First-principles data

## In2Al2N3As (space group Pm)
SOGGA results
unit cell volume (8 atoms): 120.9 Å³

## Ce2O2Se (space group P-3m1)
DFT (r2SCAN) results
unit cell volume: 99.80 Å³
number of formula units Z: 1

## SrP3 (space group C2/m)
DFT (r2SCAN) results
unit cell volume (16 atoms): 361.9 Å³

## Cd2Zn3S2Te3 (space group Cm)
PET-MAD-S 1.6+D3(BJ) (machine-learned potential) results
unit cell volume: 533.7 Å³
number of formula units Z: 2

## Sr2CaP4 (space group Fdd2)
r²SCAN+rVV10 results
unit cell volume: 1379 Å³
number of atoms in the cell: 56

## K2Y2HfSe6 (space group C2/m)
r²SCAN+rVV10 results
unit cell volume: 649.9 Å³
number of atoms in the cell: 22

## Hf3S4Se2 (space group Cm)
PET-OMAD-S+D3(BJ) (machine-learned potential) results
unit cell volume: 378.6 Å³
number of atoms in the cell: 18

## PtGeSe (space group P213)
r²SCAN+rVV10 results
unit cell volume (Z = 4): 220.2 Å³